Computed values

compound  symmetry  functional  average Ti-site bond length (6 nearest neighbors) [angstrom]
monoclinic TiZr5C6  C2/m, No. 12  r2SCAN meta-GGA  2.283